First-principles data

Crystal & Symmetry & measured & Functional & Remark & Result \\
\hline
Cu2In3Sb2 & C2/m & - & r2SCAN & - & density 7.598 g/cm³; mean distance to the nearest neighbour 2.761 Å; lattice constant a 13.68 Å; lattice constant b 3.289 Å; lattice constant c 6.947 Å; β of the conventional cell 90.62 ° \\
Y$_6$Ir$_2$O & C2/m, #12 & - & r2SCAN & - & density 7.28 g/cm³; energy above competing phases 69 meV/atom; cohesive energy 5.83 eV/atom; states at Fermi level 0.68 per eV per atom \\
Ni$_3$Pt$_4$Ga & I4/mmm, #139 & - & LDA & - & density 16.58 g/cm³; energy above competing phases 4 meV/atom; states at Fermi level 1.31 per eV per atom \\
carobbiite (potassium fluoride) & - & density 2.48 g/cm³ (cubic, 298 K), cohesive energy 3.81 eV per atom & r2SCAN & - & density 2.57 g/cm³; energy above competing phases -549 meV/atom; cohesive energy 3.79 eV/atom \\
copper scandium oxide (CuScO$_2$) & P3m1, #156 & - & r2SCAN+U & - & density 5.00 g/cm³; energy above competing phases 134 meV/atom \\
BeAl$_2$SiN$_4$ & Pc, #7 & - & r2SCAN & - & density 3.27 g/cm³; energy above competing phases 20 meV/atom; cohesive energy 5.85 eV/atom \\
HgC4F6 & P-1 & - & optB86b-vdW & - & density 3.82 g/cm³; energy above competing phases 485 meV/atom \\
K2Cu(SeO4)2·6H2O & P21/c & - & r2SCAN+U+rVV10 & - & density 2.68 g/cm³; energy above competing phases -3 meV/atom \\
Pd5AgTe & P4/mmm & - & r2SCAN & - & density 10.61 g/cm³; energy above competing phases 3 meV/atom; cohesive energy 3.85 eV/atom; states at Fermi level 0.38 per eV per atom \\
Pt$_2$SnSiS$_2$ & P2$_1$, #4 & - & r2SCAN & - & density 9.260 g/cm³; mean distance to the nearest neighbour 2.376 Å; lattice constant a 5.994 Å; lattice constant b 5.947 Å; lattice constant c 6.051 Å; β of the conventional cell 91.73 ° \\
MgHg$_3$S$_2$TeSe & Pm, #6 & - & r2SCAN & - & density 6.561 g/cm³; mean distance to the nearest neighbour 2.569 Å; lattice constant a 7.072 Å; lattice constant b 4.330 Å; lattice constant c 7.412 Å; β of the conventional cell 90.14 ° \\
amorphous Sb17Te51Se32 & - & - & r2SCAN+rVV10 & a learned potential made the glass & density 5.477 g/cm³; Young's modulus 19.634 GPa; mean coordination 2.437; mean bond length 2.742 Å; formation energy 0.006 eV/atom \\